{"formula": "B1 CsI", "experiment": "CsI (Pm-3m): heat capacity 52 J/(mol K) (300 K)", "xc": "r2SCAN+rVV10", "isochoric heat capacity (50 K) [J/(mol K)]": 41.0, "isochoric heat capacity (100 K) [J/(mol K)]": 47.4, "isochoric heat capacity (200 K) [J/(mol K)]": 49.2, "isochoric heat capacity (298 K) [J/(mol K)]": 49.6, "isochoric heat capacity (600 K) [J/(mol K)]": 49.8, "isochoric heat capacity (1000 K) [J/(mol K)]": 49.8}
{"formula": "VRh5Ir6", "sg": "Immm", "xc": "r2SCAN", "energy above hull [meV/atom]": 32, "cohesive energy [eV/atom]": 6.39, "states at Fermi level [per eV per atom]": 0.96, "unenhanced Sommerfeld coefficient [mJ/(mol K²)]": 27.2, "density [g/cm³]": 17.15, "formation energy with spin-orbit coupling [eV/atom]": -0.178}